DFT results

When beryllium tin antimonide (BeSnSb2) (I-42d) (for T = 300 K) is calculated with r2SCAN+rVV10, the cutoff frequency for 50% of the phonon heat transport in 100 nm grains is 59 cm⁻¹ and the cutoff frequency for 90% of the phonon heat transport in 100 nm grains is 113 cm⁻¹.
When the Ru-Pt-Cu-Al compound Ru3PtCu2Al6 (I4mm) is calculated with TM (remark: doubtful: the cell and its end members may not have kept one structure), the mixing enthalpy with respect to P4/mmm Ru2CuAl3 and P4/mmm Pt2CuAl3 is -26.68 meV/atom.
We ran DFT (r2SCAN) on terbium rhodium boride (TbRh3B2) (P6/mmm) and found that its real part of the dielectric function at 633 nm is -3.1 and its imaginary part of the dielectric function at 633 nm is 16.
We ran r2SCAN with spin–orbit coupling on Sn2TeS6 (P-31m) (remark: The undoped crystal's own electrons and holes change the coefficient by 10 μV/K or more up to 10¹⁸ per cm³ at 900 K, and the second set's often at heavier doping and lower temperature too. Those values hang on the gap, and on giving electrons and holes the same relaxation time. r2SCAN usually makes a gap too narrow. HSE06 gives these bands a gap of 1.36 eV) and found that its intrinsic carrier concentration at 600 K is 1.2e+16 cm^-3 and its intrinsic carrier concentration at 900 K is 5.5e+17 cm^-3.
We ran r2SCAN with spin–orbit coupling on p-type transport in niobium titanium phosphate (R3c) (remark: The holes are so heavy that they may hop rather than move in bands, which the calculation assumes) and found that its 300 K Seebeck coefficient when doped to 1e+18 carriers per cubic centimeter is 722 μV/K, its 300 K Seebeck coefficient when doped to 1e+19 carriers per cubic centimeter is 524 μV/K, its 300 K Seebeck coefficient when doped to 1e+20 carriers per cubic centimeter is 330 μV/K and its 300 K Seebeck coefficient when doped to 1e+21 carriers per cubic centimeter is 146 μV/K.
We ran r2SCAN with spin–orbit coupling on n-type carriers in tetragonal Ruddlesden-Popper Sr3Hf2O7 (I4/mmm) and found that its 600 K Seebeck coefficient when doped to 1e+18 carriers per cubic centimeter is -546 μV/K, its 600 K Seebeck coefficient when doped to 1e+19 carriers per cubic centimeter is -348 μV/K, its 600 K Seebeck coefficient when doped to 1e+20 carriers per cubic centimeter is -157 μV/K and its 600 K Seebeck coefficient when doped to 1e+21 carriers per cubic centimeter is -51 μV/K.
When CrHP2O7·7H2O (P-1) is calculated with r2SCAN+U+rVV10 shifted to the HSE06 gap, the 589 nm refractive index along an indicatrix axis inclined at 55° to b is 1.54, the refractive index n for 589 nm light polarised at 41° to the c axis is 1.55 and the principal refractive index at 589 nm (20° from a) is 1.57.
When Ra4PbO5 (I4) is calculated with DFT (r2SCAN), the radium electric field gradient (Vzz) is 13.7 ×10²¹ V/m², the quadrupole asymmetry parameter for radium is 0.88, the lead electric field gradient (Vzz) is -57.5 ×10²¹ V/m² and the quadrupole asymmetry parameter for lead is 0.00.
When holmium arsenide (Fm-3m) is calculated with DFT (r2SCAN), the bulk modulus K is 85 GPa.
When Sc7Te (Cmcm) is calculated with DFT (r2SCAN), the calculated Eg^SOC is 0.00 eV.
When Te2O5(10-1) (P2_1) on Tm2O2S(0001) (P-3m1) is calculated with r2SCAN+rVV10 with HSE06 band edges (remark: 4f levels left out), the valence band offset Ev(Te2O5) − Ev(Tm2O2S) is -1.75 eV and the conduction band offset Ec(Te2O5) − Ec(Tm2O2S) is -2.54 eV.
We ran PET-OMAD-S (machine-learned potential) on calcium titanium nitride (CaTiN2) (I4_1/amd) and found that its ΔEf is -1.4 eV per atom.
When TiWO4 (Cmmm) is calculated with r2SCAN+U, the ΔEf is -2.6 eV per atom.
When Sr3Co2O7 (I4/mmm) is calculated with r2SCAN+U, the unscreened intraband plasma energy is 2.33 eV, the minimum unscreened plasma energy over polarizations is 0.56 eV, the position of the lowest plasmon resonance is 3.34 eV, the energy width of the transparent range above the plasmon is 0.00 eV, the −Re(ε)/Im(ε) at a wavelength of 633 nm is 0.15 and the absorptance averaged over the solar spectrum in the opaque limit is 62 %.
We ran DFT (r2SCAN) on PtBi2S (R-3m) and found that its plasma frequency is 6.76 eV, its rms electron group velocity at EF is 10.2 ×10⁵ m/s, its bulk resistivity × electron mean free path is 11.5 ×10⁻¹⁶ Ω m², its smallest intraband plasma frequency is 6.50 eV, its maximum plasma frequency is 6.89 eV and its resistivity × MFP along the best axis is 11.3 ×10⁻¹⁶ Ω m².
When copper chromium selenide (CuCr5Se8) (F-43m) (under biaxial strain of +2.4% in the (001) plane, other dimensions fixed) is calculated with DFT (PBEsol), the magnetization M is 1.1 Bohr magnetons per atom.